DFT results

LDA (VWN) gives tetragonal ordered Sc₀.₅Al₀.₅N in P4/mmm, tetragonal (remark: doubtful: it includes the strain energy of another functional's geometry) an E_mix (ref. ScN and AlN, both Fm3̄m) of 192.8 meV/atom.